Calculated properties

crystal & symmetry & functional & remark & ΔE_f [eV atom⁻¹] \\
\hline
C8H10S4 & P21, no. 4 & r²SCAN+D3(BJ) & - & -0.07 \\
CsTl2BiF6 & P21/c, no. 14 & DFT-r2SCAN & - & -2.37 \\
TaRu2Zn & Fm-3m, no. 225 & DFT-r2SCAN & - & -0.40 \\
Mo2BC & Cmcm & DFT (LDA) & - & -0.34 \\
Mn4Fe3Sb3 & R3m, no. 160 & r²SCAN+rVV10 & - & -0.10 \\
Nb3C & Pmmn & DFT-r2SCAN & - & -0.36 \\
Zr3Rh4Sn & Pm, no. 6 & DFT-r2SCAN & - & -0.79 \\
SrYPt2Zn2 & P-3m1, no. 164 & DFT-r2SCAN & - & -0.90 \\
Tl2ThBr4Cl2 & C2/m & r²SCAN+rVV10 & - & -1.66 \\
Tl2AgUSe4 & P2/m, no. 10 & r²SCAN+rVV10 & - & -0.78 \\
Mn2InAl & P4/mmm, no. 123 & DFT-PBEsol & doubtful: the cells may differ in a second way, such as a distortion that only some of them made, so their differences needn't come from the stated change & 0.02 \\
LaHfTaO6 & Pna21, no. 33 & DFT-r2SCAN & - & -3.62 \\
TiCr2TaC2 & P63/mmc, no. 194 & DFT-PBEsol & - & -0.32 \\
PtNiGeSi & Pmc21 & OFR2 & - & -0.45 \\
CoNiGe4 & R-3m, no. 166 & DFT (LDA) & - & -0.15 \\
Pd6In & R-3 & PET-OMat-S (machine-learned potential) & - & -0.15 \\